compound; space group; theory; vibrational free energy at 50 K [meV atom⁻¹]; vibrational free energy at 100 K [meV atom⁻¹]; vibrational free energy at 200 K [meV atom⁻¹]; vibrational free energy at 298 K [meV atom⁻¹]; vibrational free energy at 600 K [meV atom⁻¹]; vibrational free energy at 1000 K [meV atom⁻¹]
CaNiP₂O₇; P1̄, No. 2; r2SCAN+U; 91; 90; 82; 69; -5; -153
monoclinic Rb₂KScF₆; -; r²SCAN; 36; 31; 11; -20; -155; -392
K₃Lu(PO₄)₂; P2₁/m, No. 11; r²SCAN; 75; 73; 61; 41; -52; -229
TiPdGe; P6̄2m, No. 189; r²SCAN; 32; 28; 11; -18; -149; -381
barite-type RbClO₄; -; r²SCAN; 80; 75; 58; 33; -74; -269
β-Li₃TaO₄; C2/c, No. 15; r²SCAN; 70; 69; 62; 48; -29; -188
Ag₃Sn₂Si₃P₆; I4̄3m, No. 217; r²SCAN; 43; 40; 23; -3; -122; -339
RbYO₂; R3̄m, No. 166; r²SCAN; 46; 43; 29; 6; -105; -310